With r2SCAN, we obtain for Sc4AlN5 (space group I4/m) a unit cell volume of 216.4 Å³ and a number of formula units Z of 2.
With r2SCAN+U+rVV10, we obtain for rhombohedral copper trifluoride (CuF3) (space group #167) a conventional cell volume (hexagonal axes, 24 atoms) of 254.9 Å³.
With MACE-MPA-0 (machine-learned potential), we obtain for tetragonal LaCoSnN (space group #129) a volume of the unit cell (Z = 2) of 144.8 Å³.
Calculations on TaN (space group I41md) with PET-OMAD-S (machine-learned potential) yield a cell volume V (Z = 4) of 85.27 Å³.
Calculations on Pt2PdNiSi4 (space group Pm) with MACE-MPA-0 (machine-learned potential) yield a volume of the conventional unit cell (Z = 1) of 114.7 Å³.
Calculations on orthorhombic Mg5NiMnO8 (space group #71) with r2SCAN+rVV10 yield a volume of the unit cell (Z = 2) of 288.9 Å³.
With PBEsol, we obtain for tetragonal HgIn2SnP4 (space group #82) a volume of the unit cell (16 atoms) of 403.4 Å³.
With optB88-vdW, we obtain for hexagonal Ti3Co3Ge2Si (space group #174) a conventional cell volume of 122.5 Å³ and a number of formula units Z of 1.
Calculations on monoclinic InGaAl2P3As (space group #6) with PBEsol yield a cell volume of 354.2 Å³ and a number of formula units Z of 2.
With PBE, we obtain for orthorhombic Ni2Ag3Cu2Ga (space group #47) a unit-cell volume (8 atoms) of 113.5 Å³.
Calculations on rhombohedral Hf2NiAl3 (space group #166) with r2SCAN yield a unit cell volume (hexagonal axes) of 289.6 Å³, a number of formula units Z of 3 and a volume per atom of 16.09 Å³.
Calculations on monoclinic ZrTiNi2P2 (space group #11) with r2SCAN yield a unit cell volume (12 atoms) of 158.8 Å³ and a volume per atom of 13.23 Å³.
Calculations on orthorhombic Sn3Si2CGe4 (space group #44) with PET-OMAD-S (machine-learned potential) yield a volume of the conventional unit cell of 444.2 Å³ and a number of atoms in the cell of 20.
With r2SCAN, we obtain for tetragonal Nb5Ga3 (space group #140) a unit cell volume of 541.4 Å³, a number of formula units Z of 4 and a volume per atom of 16.92 Å³.
Calculations on tetragonal Ge2CO2 (space group #119) with LDA yield a unit-cell volume of 114.2 Å³ and a number of atoms in the cell of 10.
Calculations on hexagonal TaWTe4 (space group #187) with rev-vdW-DF2 yield a volume of the unit cell (Z = 1) of 158.8 Å³.
Calculations on orthorhombic Ga5N2P2As (space group #22) with PET-OMat-S+D3(BJ) (machine-learned potential) yield a cell volume V (Z = 4) of 668.6 Å³ and a volume per atom of 16.71 Å³.
With HSE06, we obtain for tetragonal CuGa3P2S2 (space group #115) a unit cell volume (Z = 1) of 157.6 Å³.
Calculations on hexagonal copper(II) sulphide (CuS) (space group #186) with LDA yield a conventional cell volume (4 atoms) of 65.44 Å³ and a volume per atom of 16.36 Å³.
Calculations on rhombohedral Li4Ag2ZnSi (space group #160) with MACE-MPA-0 (machine-learned potential) yield a cell volume (hexagonal axes, Z = 3) of 363.7 Å³.
With LDA, we obtain for hexagonal W2Ru3Ir3 (space group #187) a cell volume V of 111.3 Å³ and a number of formula units Z of 1.
With PET-OMat-S (machine-learned potential), we obtain for tetragonal CuZn2ScSe4 (space group #121) a conventional cell volume (Z = 2) of 387.3 Å³ and a volume per atom of 24.20 Å³.
With PBEsol, we obtain for monoclinic In3Ga3AsP5 (space group #6) a unit-cell volume (Z = 2) of 582.4 Å³ and a volume per atom of 24.27 Å³.
Calculations on B2 RuTa with PBE yield a cell volume V (Z = 1) of 31.97 Å³.